Calculated properties

MgTiIrGa [F-43m]; r²SCAN; NLO coefficient d_powder 19.4 pm/V; largest nonlinear optical coefficient d with fundamental and second harmonic polarised in the same direction 26.5 pm/V; optical refractive index 4.402; Miller's delta 0.003 pm/V
UCo₄B [P6/mmm], (10-12)-oriented surface, top layer Co, then CoB; r²SCAN; local magnetic moment of the topmost Co atoms 0.81 Bohr magnetons
Cu₄MnSe₄ [I-42m]; r²SCAN; μ0M 0.21 T; DOS spin polarization at EF 52 %
Li₄AgCu₃F₁₂ [Im-3]; r2SCAN+U; electric field gradient Vzz at F 10.3 ×10²¹ V/m²; F-site field-gradient asymmetry parameter 0.07
orthorhombic LaCrO₃(100)/cubic ScF₃(110); r2SCAN+rVV10 with HSE06 band edges; VBO (film − the substrate) 4.13 eV; CBO (film − the substrate) -0.25 eV
Mn2Pt5In [Pbam]; r²SCAN; electric field gradient Vzz at Mn -1.36 ×10²¹ V/m²; Mn-site field-gradient asymmetry parameter 0.68; magnitude of CQ(Mn) 10.9 MHz; frequency of the uppermost Mn NQR line 3.03 MHz; electric field gradient Vzz at In -5.54 ×10²¹ V/m²; In-site field-gradient asymmetry parameter 0.95
GdSeS [P2₁/c]; r²SCAN; Se–Se nearest-neighbor distance 2.48 Å; shortest Gd–S distance 2.80 Å
Al₂AuZn₃ [R-3m]; GGA-PBEsol; average DOS within approximately ±0.2 eV of the Fermi level 0.339 states/eV per atom; direction-averaged ωp 8.890 eV; ħω_p,ab 8.650 eV; intraband plasma energy for polarisation parallel to the c axis 9.352 eV; ρ × λ (directional average) 7.681 10⁻¹⁶ Ω m²; in-plane ρ0 × λ (⊥ c) 8.270 10⁻¹⁶ Ω m²
BaMnSe3 [C2/c]; r2SCAN+rVV10 (remark: has imaginary modes); maximum imaginary frequency in the phonon spectrum (given as negative) -15 1/cm
FeV₂O₆ [C2/c]; r2SCAN+U; Néel temperature 10 K; MFA critical temperature Tc 19 K; Weiss constant θ 9.6 K; total magnon bandwidth W_mag 4.5 meV; maximum magnon velocity v_max 0.44 km/s
BOS [P1], holes; r2SCAN+SOC (remark: The undoped crystal's own electrons and holes change the coefficient by 10 μV/K or more up to 10¹⁸ per cm³ at 900 K, and the second set's often at heavier doping and lower temperature too. Those values hang on the gap, and on giving electrons and holes the same relaxation time. r2SCAN usually makes a gap too narrow. HSE06 gives these bands a gap of 2.17 eV); Seebeck coefficient at 600 K and a carrier concentration of 1e+18 cm⁻³ 586 μV K⁻¹; Seebeck coefficient at 600 K and a carrier concentration of 1e+19 cm⁻³ 389 μV K⁻¹; Seebeck coefficient at 600 K and a carrier concentration of 1e+20 cm⁻³ 201 μV K⁻¹; Seebeck coefficient at 600 K and a carrier concentration of 1e+21 cm⁻³ 71 μV K⁻¹
Heusler ScPd₂In; r²SCAN; mass density 8.84 g/cm^3; energy above the lowest-energy combination of other phases -50 meV/atom; electronic density of states at the Fermi level N(EF) 0.48 per eV per atom
KSbBr2F4 [P42/m]; HSE; calculated smallest direct band-gap energy Eg,dir 4.33 eV; calculated band gap in the presence of spin-orbit coupling 4.06 eV; calculated minimum vertical band gap in the presence of SOC 4.28 eV
HfZrPtTeS₅ [Cm]; vdW-DF-cx (remark: doubtful: it includes the strain energy of another functional's geometry); energy of mixing ΔE_mix (reference states: HfZrPtS₆ and HfZrPtTe₆, both in space group Cm) 10.88 meV/atom
gamma-CoV2O6 [P-1], at 600 K; r2SCAN+U; phonon thermal conductivity along the a axis 2.7 W/(m·K); lattice thermal conductivity along [010] 2.7 W/(m·K); lattice thermal conductivity along the c axis 2.8 W/(m·K)
LiCa₃RuO₆ [R-3c]; r²SCAN; magnetic moment per atom 0.00 μ_B/atom
Ni3SnS4 [C2]; HSE; calculated band-gap energy 1.09 eV
MgZrAu [P-62m]; GGA-PBEsol; formation energy -0.44 eV per atom
Sr₂PtCuIn₄ [Amm2]; r²SCAN; free-carrier plasma energy without interband screening 4.27 eV; smallest principal Drude plasma energy ħω_p 3.67 eV; lowest bulk plasmon energy 11.10 eV; plasmonic FOM (−Re ε/Im ε) at 633 nm 0.15; αs (opaque sample) 40 %; daylight transmittance of a 10 nm film 26 %
LiZrCoPb [P4₂22]; GGA-PBEsol; formation energy -0.13 eV per atom
Ca₂MgPd₄Sn₃ [P-4m2]; r²SCAN; calculated band-gap energy 0.00 eV
Mn2VSe4 [C2/m], at 300 K; r²SCAN (remark: metallic, and in good metals electrons carry most of the heat; the lattice part leaves out scattering by electrons, so may be too high); lattice contribution to the thermal conductivity along a within one grain of size 100 nm 1.8 W/(m·K); lattice thermal conductivity along the b axis within a single 100 nm grain 2.3 W/(m·K); lattice contribution to the thermal conductivity along c within one grain of size 100 nm 1.5 W/(m·K)
Zr₃GeO₈ [I-42m]; GGA-PBEsol; εs 24.6
TiTaNb3 [C2/m]; r²SCAN; elastic constant C46 5.8 GPa
cubic AlSb(110)/rhombohedral Ba₃W₂O₉(11-20); r2SCAN+rVV10 with HSE06 band edges; VBO (film − the substrate) 0.72 eV; CBO (film − the substrate) -2.65 eV
Co₆GaB₂ [Immm]; r²SCAN; Drude plasma energy ħΩ_p 2.94 eV; Fermi-surface rms average of vF 2.07 ×10⁵ m/s; product of electrical resistivity ρ and carrier mean free path λ 15.8 ×10⁻¹⁶ Ω m²; minimum unscreened plasma frequency 2.75 eV; Drude plasma energy (maximum over directions) 3.05 eV; resistivity × MFP along the best axis 15.1 ×10⁻¹⁶ Ω m²
ScCo₂B₄ [Immm]; r²SCAN; ρλ figure of merit along the worst transport axis 50.7 ×10⁻¹⁶ Ω m²
normal spinel Mg₂TiO₄, missing Mg atom (V_{Mg}); r2SCAN with HSE06 band edges; unpaired electron count at charge -1 1; unpaired electron count at charge -2 0.00
Ca₂CuO₂Cl [R-3m]; GGA-PBEsol; min. optical phonon freq. at Γ (imag. as negative) 80.42 1/cm; orientationally averaged electronic relative permittivity εr,∞ 3.978; directionally averaged lattice thermal conductivity κL at 300 K 5.481 W/(m·K); κph(300 K) perpendicular to the c axis 5.938 W/(m·K); κL,c(300 K) 4.566 W/(m·K); average lattice thermal conductivity of the isotopically pure crystal at 300 K 5.608 W/(m·K)
LiMgRhSn [F-43m]; r²SCAN; bulk modulus B 98 GPa
orthorhombic ScAlN₂(010) [wurtzite (10-10)]/cubic Si(111); r2SCAN+rVV10 with HSE06 band edges; VBO (film − the substrate) -2.30 eV; CBO (film − the substrate) 0.796 eV
SrZr₂Pt₂ [I4/mmm]; r²SCAN; ρλ figure of merit along the worst transport axis 20.7 ×10⁻¹⁶ Ω m²